Computed values

cubic Ba$_2$RhTaO$_6$ (Fm$\bar{3}$m, No. 225)
functional: AM05
calculated smallest direct gap: 0.996 eV

orthorhombic Ba₂ScGaSe₅ (Cmc2₁, #36)
functional: r²SCAN+rVV10
highest phonon frequency: 292 cm-1
mean phonon frequency: 134 cm-1
Debye temperature of the mean phonon frequency: 257 K
widest phonon gap: 0 cm-1
zero point energy: 24.9 meV/atom
isochoric specific heat at 298 K: 0.275 J/(g K)